Simulation summary

Calculations on monoclinic Ag4Zn2Al5 (C2/m) with DFT-r2SCAN yield an E_f of -0.01 eV/atom.
With DFT-r2SCAN, we obtain for L12 MnPd3 (Pm-3m) an electric field gradient (EFG) Vzz at manganese nuclei of -0.14 ×10²¹ V/m², a (Vxx − Vyy)/Vzz at the Mn site of 0.00, an unsigned quadrupole coupling constant (QCC) of Mn of 1.09 MHz, a highest Mn NQR frequency of 0.326 MHz, an electric field gradient (EFG) Vzz at palladium nuclei of -2.50 ×10²¹ V/m² and a (Vxx − Vyy)/Vzz at the Pd site of 0.25.
With DFT-r2SCAN, we obtain for C54 TiGe2 (Fddd) a mean CLTE (1000 K) of 13.5 ×10⁻⁶ K⁻¹.
Calculations on monoclinic CuV3O8 (Cm) with DFT-r2SCAN yield a (ρλ)_max (worst transport axis) of 413 ×10⁻¹⁶ Ω m² and a spin polarisation of the current of 100 %.